When SnPbTeSe (P2_1/m) (shear strain of +2.4% between the [100] and [010] directions) is calculated with r2SCAN, the lowest zone-centre optic mode frequency (negative when imaginary) is -38.70 cm⁻¹.
When MnK4Cl6 (Im-3m) is calculated with r²SCAN+U+rVV10, the principal EFG component V_zz at the K site is -2.15 ×10²¹ V/m², the asymmetry parameter η of the K EFG tensor is 0.00, the modulus of the potassium nuclear quadrupole coupling e²Qq/h is 3.14 MHz, the highest ν_NQR(K) is 1.57 MHz, the principal EFG component V_zz at the Mn site is 0.00 ×10²¹ V/m² and the principal EFG component V_zz at the Cl site is 3.47 ×10²¹ V/m².